crystal, space group, theory, result
francium sodium phosphide (FrNa₂P), Pmmn, r²SCAN+D4, cell volume V 258.9 Å³; number of atoms in the cell 8; volume per atom 32.36 Å³
nickel tin antimonide (Ni₆SnSb), P6̄m2, optPBE-vdW, unit cell volume (Z = 1) 105.4 Å³
indium neptunium fluoride (InNp₂F₈), C2/m, r²SCAN+U, conventional cell volume (22 atoms) 350.2 Å³
C₁₈H₃₄CoN₄O₁₄, P1̄, r²SCAN+rVV10, volume of the conventional unit cell 617.7 Å³; number of atoms in the cell 71
ZrCu2Cd, Fm-3m, r2SCAN, volume of the conventional unit cell 256.2 Å³; number of atoms in the cell 16
hcp Mg, P6₃/mmc, PBE+D3, volume of the conventional unit cell (2 atoms) 44.07 Å³
vanadium germanide (V₈Ge), I4/mmm, r2SCAN, conventional cell volume (Z = 2) 241.0 Å³; volume per atom 13.39 Å³
aluminum sulfide (Al₂S₃), Cc, PBEsol, unit cell volume (20 atoms) 425.6 Å³
intermetallic ErPtGa, Pnma, r2SCAN, unit cell volume 227.0 Å³; number of formula units Z 4
calcium manganese iron phosphide (CaMnFeP₂), I4̄m2, PBEsol, volume of the conventional unit cell 142.3 Å³; number of formula units Z 2; volume per atom 14.23 Å³
Zn4Pt2InAl, P-6m2, LDA, unit cell volume 127.3 Å³; number of atoms in the cell 8
layered perovskite O₄Sr₂V, -, PBEsol, cell volume (Z = 2) 180.3 Å³
intermetallic LuNi₂Ga, Fm3̄m, r2SCAN, cell volume V (16 atoms) 231.7 Å³
As₂BaCaO₇, C2, r²SCAN+rVV10, unit cell volume 347.4 Å³; number of atoms in the cell 22
hexagonal close-packed Y, -, MACE-MPA-0 (machine-learned potential), unit-cell volume 64.87 Å³; number of atoms in the cell 2
AlC₃V₄ MAX phase, P6₃/mmc, MACE-MPA-0 (machine-learned potential), conventional cell volume (Z = 2) 166.5 Å³
SrCaCuAl, R3m, r²SCAN+rVV10, unit cell volume (hexagonal axes) 373.1 Å³; number of formula units Z 3
ordered Si₀.₅Ge₀.₅, C2/c, PBE, cell volume 351.2 Å³; number of atoms in the cell 16
GeLuO₆ScTi, R3, MACE-MPA-0 (machine-learned potential), unit cell volume (hexagonal axes) 381.9 Å³; number of atoms in the cell 30
ITe₂, C2/m, rev-vdW-DF2, volume of the conventional unit cell 456.8 Å³; number of formula units Z 4; volume per atom 38.07 Å³
ordered HgS₀.₅Te₀.₅, P3m1, PET-OMat-S (machine-learned potential), cell volume V (4 atoms) 127.7 Å³; volume per atom 31.91 Å³
intermetallic ScNiCu, Cmcm, r2SCAN, unit cell volume 174.1 Å³; number of formula units Z 4
PbLaAgSeTe2, Cmcm, PBEsol, unit-cell volume (24 atoms) 691.1 Å³
intermetallic Ti₂Mn₄Al₃, P3̄m1, r2SCAN, cell volume V (9 atoms) 127.8 Å³